Simulation summary

## C$_7$H$_{12}$N$_4$O$_3$S (P2$_1$, No. 4)
r²SCAN+rVV10 results
minimum H–O interatomic distance: 0.98 Å
minimum H–N interatomic distance: 1.01 Å
minimum C–H interatomic distance: 1.08 Å
minimum C–N interatomic distance: 1.33 Å
C–C nearest-neighbor distance: 1.38 Å
minimum O–S interatomic distance: 1.45 Å

## BiCu$_3$S$_4$ (I$\bar{4}$2m, No. 121), (001) slab, terminated by half a layer of Cu over 2 S
r²SCAN results
direction-averaged surface stress (tensile positive): -0.1 N/m

## Ge$_5$S$_{18}$ (P2, No. 3)
DD-RSH-CAM with spin-orbit coupling results
calculated DD-RSH-CAM minimum direct gap minus fundamental gap: 0.07 eV

## Hf2ZrPd4Sb4 (I-42m), electrons
HSE06 with spin–orbit coupling results
maximum power factor divided by relaxation time at 300 K: 16 ×10¹⁰ W/(m K² s)
maximum power factor divided by relaxation time at 600 K: 48 ×10¹⁰ W/(m K² s)
maximum power factor divided by relaxation time at 900 K: 80 ×10¹⁰ W/(m K² s)

## AuSn$_4$As$_3$ (R3m, No. 160)
r²SCAN+rVV10 results
mean Bader charge on gold atoms: -0.76 e
mean Bader charge on tin atoms: 0.70 e
mean Bader charge on arsenic atoms: -0.69 e

## CrMn$_3$Ni$_2$ (Amm2, No. 38)
rMS-RPBEl results
density of states within about 0.2 eV of the Fermi energy: 1.258 states/eV per atom

## YAuAl$_4$Ge$_2$ (R$\bar{3}$m, No. 166)
r²SCAN results
unscreened free-carrier plasma energy ħω_p: 3.89 eV
smallest eigenvalue of the unscreened plasma frequency tensor: 2.05 eV
first (lowest) plasmon energy: 15.43 eV
opaque-surface solar absorptance α$_{sol}$: 51 %
T$_{vis}$ of a 10 nm film: 20 %
energy width ΔE of the hyperbolic window: 0.22 eV

## BaMgSbF7 (P21/c)
r²SCAN results
calculated direct band gap with SOC: 5.23 eV

## TaVGe (P4/nmm, No. 129)
r²SCAN+SOC results
mean atomic volume: 15.2 A^3/atom

## Na2ScInI4Br2 (P-1)
LC-ωPBE results
calculated minimum direct band gap: 7.483 eV

## Ca2Sc2CBi2 (I4/mmm)
r²SCAN results
N(E$_F$): 0.028 per eV per atom

## NaFePO$_4$ (Pnma, No. 62), absolute temperature 300 K
r²SCAN+U results
median mean free path (MFP) of heat-conducting phonons: 14 nm
median velocity of the phonons responsible for heat conduction: 3.0 km/s
median phonon lifetime (heat-carrying modes): 3.8 ps